r2SCAN meta-GGA run on Al5Na2Zn12 (R-3m) finished: formation energy = -0.04 eV/atom
MACE-MPA-0 (machine-learned potential) run on Co3CuNi4 (P4/mmm) finished: formation energy = 0.00 eV/atom